Within HSE06, Br_O in a-Zr33.33O66.67 (averaged over sites) (remark: this method failed its lab check; a learned potential made the glass) is found to have an E(0/+) - E_VBM of 4.54 eV, an E_CBM - E(0/+) of 0.67 eV, an E(-/0) - E_VBM of 4.49 eV and an E_CBM - E(-/0) of 0.72 eV.
Within r2SCAN, C on Al's site next to Si on Al's site in alpha-Al2O3 in R-3c is found to have an E(2+/3+) - E_VBM of -0.54 eV, an E(+/2+) - E_VBM of 3.46 eV, an E(0/+) - E_VBM of 3.96 eV and an E(-/0) - E_VBM of 4.70 eV.
H_i in hexagonal gallium telluride in P6_3/mmc was studied in HSE06, where its E(-/+) - E_VBM equals 0.37 eV and its E_CBM - E(-/+) equals 0.52 eV.
Within HSE06, O_P in CuP10 in P-1 (atomic position 2i: 0.25, 0.91, 0.55) is found to have an E(-/+) - E_VBM of 1.31 eV and an E_CBM - E(-/+) of 0.36 eV.
V_O in a-La20Al20O60 (averaged over sites) was studied in HSE06 (remark: this method failed its lab check; a learned potential made the glass), where its E(2-/-) - E_VBM equals 4.91 eV, its E_CBM - E(2-/-) equals 0.36 eV, its E(0/2+) - E_VBM equals 3.60 eV, its E_CBM - E(0/2+) equals 1.67 eV, its E(2-/0) - E_VBM equals 4.85 eV and its E_CBM - E(2-/0) equals 0.42 eV.
Within r2SCAN with HSE06 band edges, N_i in BaSiN2 in Cmce is found to have an E(-/0) - E_VBM of 1.82 eV and an E_CBM - E(-/0) of 2.30 eV.
Within r2SCAN with HSE06 band edges, V on Zn's site in Sr2ZnO3 in Pnma is found to have an E(2+/3+) - E_VBM of 1.77 eV, an E_CBM - E(2+/3+) of 2.53 eV, an E(+/2+) - E_VBM of 2.63 eV, an E_CBM - E(+/2+) of 1.66 eV and an E(0/+) - E_VBM of 4.02 eV.
Within r2SCAN with HSE06 band edges, Cl on O's site in Ag3BiO3 in I41 (site 8b at 0.04 0.28 0.65) (remark: further charges may be stable) is found to have an E(-/+) - E_VBM of 2.01 eV and an E_CBM - E(-/+) of 0.61 eV.
Mg_In in CuPt-type InGaP2 was studied in HSE06, where its E(-/0) - E_VBM equals 0.04 eV and its E_CBM - E(-/0) equals 1.45 eV.
Within HSE06, H_i in KTbS2 in R-3m (remark: 4f levels left out) is found to have an E(-/+) - E_VBM of 2.12 eV and an E_CBM - E(-/+) of 1.07 eV.
Within r2SCAN, C on N's site next to C on N's site in wurtzite AlN in P63mc (remark: C_N–C_N(+3) may not be converged) is found to have an E(2+/3+) - E_VBM of 0.47 eV.
A nearest-neighbor F_O–N_O pair in Si2N2O (disilicon dinitride oxide) in Cmc2_1 was studied in r2SCAN, where its E(0/+) - E_VBM equals 0.83 eV.
V_Cl in RbCdCl3 (rubidium cadmium chloride) in Pnma (4c (0.33, 0.25, 0.5)) was studied in HSE06, where its E(-/+) - E_VBM equals 3.79 eV and its E_CBM - E(-/+) equals 1.33 eV.
Within HSE06, V_Ti in CaSc2TiO6 in R3 is found to have an E(4-/3-) - E_VBM of 2.04 eV and an E_CBM - E(4-/3-) of 3.16 eV.
V_Bi in AgBiP2S6 in P-1 was studied in HSE06, where its E(3-/-) - E_VBM equals 0.76 eV and its E_CBM - E(3-/-) equals 1.16 eV.
F_O in PdSe2O5 in C2/c (Wyckoff site 8f, x = 0.13, y = 0.23, z = 0.13) was studied in r2SCAN+rVV10 with HSE06 band edges, where its E(0/+) - E_VBM equals 1.64 eV, its E_CBM - E(0/+) equals 1.21 eV, its E(-/0) - E_VBM equals 2.04 eV and its E_CBM - E(-/0) equals 0.81 eV.
Within HSE06, V_Ag in stephanite (Ag5SbS4) (8b site (0.19, 0.06, 0.35)) is found to have an E(-/0) - E_VBM of 0.04 eV and an E_CBM - E(-/0) of 1.52 eV.
A nearest-neighbor F_i–H_i pair in baddeleyite-type hafnia was studied in r2SCAN (remark: F_i–H_i can rearrange into a lower defect), where its E(0/+) - E_VBM equals 0.32 eV and its E(2-/0) - E_VBM equals 3.63 eV.
In_Ag in Ag2InGaTe4 in I-4 (site at 0 0 0, multiplicity 2, Wyckoff letter a) was studied in r2SCAN+rVV10 with HSE06 band edges, where its E(0/2+) - E_VBM equals 0.81 eV and its E_CBM - E(0/2+) equals 0.32 eV.
Within HSE06, Br_Te in InGeTe3 in R-3 (remark: further charges may be stable) is found to have an E(-/+) - E_VBM of 1.06 eV and an E_CBM - E(-/+) of 0.09 eV.
Within HSE06, O on P's site in Cd2SnSiP4 in I-4 is found to have an E(-/+) - E_VBM of 1.08 eV and an E_CBM - E(-/+) of 0.87 eV.
Within r2SCAN with HSE06 band edges, Al_Ge in Er2Ge2O7 (erbium pyrogermanate) in P4_12_12 (remark: further charges may be stable; 4f levels left out) is found to have an E(-/0) - E_VBM of 1.43 eV and an E_CBM - E(-/0) of 4.34 eV.
Ni_Zn in AgZn2GaO4 in I-42m was studied in r2SCAN with HSE06 band edges (remark: further charges may be stable), where its E(0/+) - E_VBM equals 0.86 eV and its E_CBM - E(0/+) equals 0.79 eV.
Al_Si in SrY2Si3O10 in P-1 (atomic position 2i: 0.17, 0.86, 0.33) was studied in HSE06 (remark: further charges may be stable), where its E(-/0) - E_VBM equals 0.71 eV and its E_CBM - E(-/0) equals 6.11 eV.
Al_Zn in MgZnSeS in R3m was studied in HSE06, where its E(0/+) - E_VBM equals 2.98 eV and its E_CBM - E(0/+) equals 0.04 eV.
Cu_Zn in stannite copper zinc silicon sulfide was studied in HSE06, where its E(-/0) - E_VBM equals 0.35 eV and its E_CBM - E(-/0) equals 2.19 eV.
Within HSE06, Cr_Dy in C-type dysprosia (site at 0 0 0, multiplicity 8, Wyckoff letter a) (remark: 4f levels left out) is found to have an E(+/2+) - E_VBM of 0.47 eV, an E_CBM - E(+/2+) of 5.01 eV, an E(0/+) - E_VBM of 1.33 eV, an E_CBM - E(0/+) of 4.15 eV, an E(-/0) - E_VBM of 4.24 eV and an E_CBM - E(-/0) of 1.24 eV.
Fe_Al in CdAlAsSe in R3m was studied in HSE06, where its E(-/0) - E_VBM equals 0.89 eV and its E_CBM - E(-/0) equals 1.11 eV.
Within r2SCAN with HSE06 band edges, Li_Sr in SrCa3Hf4O12 in Pm (remark: further charges may be stable) is found to have an E(-/0) - E_VBM of 0.92 eV and an E_CBM - E(-/0) of 5.16 eV.
V_Y in NaYRuH6 in F-43m was studied in HSE06 (remark: further charges may be stable), where its E(2+/3+) - E_VBM equals 0.18 eV, its E_CBM - E(2+/3+) equals 3.77 eV, its E(+/2+) - E_VBM equals 1.02 eV, its E_CBM - E(+/2+) equals 2.92 eV, its E(-/+) - E_VBM equals 1.50 eV and its E_CBM - E(-/+) equals 2.44 eV.
Nb_i in Sr2NbN3 in C2/c was studied in DD-RSH-CAM, where its E(0/+) - E_VBM equals 2.64 eV, its E_CBM - E(0/+) equals 1.24 eV, its E(-/0) - E_VBM equals 2.99 eV and its E_CBM - E(-/0) equals 0.89 eV.
K_i in K3Al2As3 in P2_1/m was studied in HSE06, where its E(0/+) - E_VBM equals 2.05 eV and its E_CBM - E(0/+) equals 0.04 eV.